DFT results

Ag2Au3 in P4/m was studied in r²SCAN, where its unit cell volume equals 173.9 Å³ and its number of atoms in the cell equals 10.
Li2ThGeSe4 in P2/m was studied in PET-MAD-S 1.6 (machine-learned potential), where its unit cell volume (Z = 1) equals 187.5 Å³ and its volume per atom equals 23.44 Å³.
ZrO2 in Pca21 was studied in r²SCAN, where its unit-cell volume equals 136.8 Å³ and its number of atoms in the cell equals 12.
Within PBEsol, Hf6InBi in Pm-3 is found to have a unit cell volume (Z = 1) of 170.9 Å³ and a volume per atom of 21.36 Å³.
Within r²SCAN+rVV10, SrCaNi2Zn in Imm2 is found to have a conventional cell volume of 200.6 Å³, a number of atoms in the cell of 10 and a volume per atom of 20.06 Å³.
Zr6AgIn in Pm-3 was studied in LDA, where its cell volume equals 162.3 Å³ and its number of atoms in the cell equals 8.
CsTlGe2Te4 in P2_1/c was studied in r²SCAN+rVV10, where its unit cell volume equals 1214 Å³ and its number of atoms in the cell equals 32.
Cu2GaAlS4 in I-4 was studied in r²SCAN, where its cell volume equals 295.5 Å³ and its number of formula units Z equals 2.
Within r²SCAN+rVV10, CaSb2F8 in C2/m is found to have a conventional cell volume (Z = 2) of 341.2 Å³.
Within r²SCAN+D4, cesium thiocyanate in Pnma is found to have a cell volume V (16 atoms) of 418.6 Å³ and a volume per atom of 26.16 Å³.
Within MACE-MPA-0 (machine-learned potential), Hf2Ru2AsP in P-6 is found to have a cell volume of 281.9 Å³ and a number of formula units Z of 3.
Within r²SCAN, La3Mg3AuIn2 in P-62m is found to have a volume of the conventional unit cell of 249.1 Å³, a number of formula units Z of 1 and a volume per atom of 27.68 Å³.
KMo6S8 in R-3 was studied in r²SCAN, where its conventional cell volume (hexagonal axes) equals 887.0 Å³ and its number of atoms in the cell equals 45.
Within r²SCAN, Mn4GaSiC2 in P-6m2 is found to have a unit cell volume (Z = 1) of 86.80 Å³ and a volume per atom of 10.85 Å³.
FrCdAs in P-6m2 was studied in r²SCAN-L, where its volume of the unit cell equals 109.5 Å³ and its number of atoms in the cell equals 3.
Within PBE, wurtzite magnesium sulfide is found to have a unit cell volume (4 atoms) of 92.31 Å³.
Within r²SCAN+D3(BJ), IrSnTe4 in P2/m is found to have a volume of the unit cell of 162.9 Å³, a number of atoms in the cell of 6 and a volume per atom of 27.15 Å³.
TiMoCu in P4/nmm was studied in r²SCAN, where its unit-cell volume equals 86.88 Å³, its number of formula units Z equals 2 and its volume per atom equals 14.48 Å³.
Within PBE, Cs2AgAu in R-3m is found to have a conventional cell volume (hexagonal axes, Z = 3) of 652.7 Å³.
Within r²SCAN, Ni4Zn3Si in P4/mmm is found to have a conventional cell volume of 91.36 Å³, a number of atoms in the cell of 8 and a volume per atom of 11.42 Å³.
CdZnTe2 in P3m1 was studied in PBE, where its unit-cell volume equals 131.3 Å³ and its number of formula units Z equals 1.
In4AsPSb2 in Cm was studied in r²SCAN+SOC, where its unit cell volume equals 494.7 Å³, its number of formula units Z equals 2 and its volume per atom equals 30.92 Å³.
Ti2Au2Cu2InAl in P-4m2 was studied in BEEF-vdW, where its unit-cell volume (8 atoms) equals 131.7 Å³.
Within optB88-vdW, HfNb2CN2 in I4mm is found to have a volume of the conventional unit cell of 136.3 Å³ and a number of atoms in the cell of 12.
Ca3SO6 in R-3 was studied in r²SCAN, where its conventional cell volume (hexagonal axes, 30 atoms) equals 336.3 Å³.
Within r²SCAN, La3SiO in Pm-3m is found to have a volume of the unit cell of 121.8 Å³ and a number of formula units Z of 1.
Within r²SCAN, ZrCuAl in Imma is found to have a unit-cell volume of 194.8 Å³ and a number of formula units Z of 4.
Within r²SCAN, TmMgAu in P-62m is found to have a conventional cell volume (Z = 3) of 195.9 Å³.
Within r²SCAN+rVV10, Rb4Be3P3Br in P-6m2 is found to have a unit-cell volume (11 atoms) of 336.3 Å³ and a volume per atom of 30.57 Å³.
Within r²SCAN, SrMg2Cu2Sn2 in R-3m is found to have a conventional cell volume (hexagonal axes, 21 atoms) of 471.4 Å³.
Ca3MnO4 in C2/m was studied in r²SCAN+U, where its volume of the unit cell equals 418.2 Å³ and its number of formula units Z equals 4.
BaLaFe2O6 in P4/mmm was studied in r²SCAN, where its unit cell volume equals 120.2 Å³ and its number of formula units Z equals 1.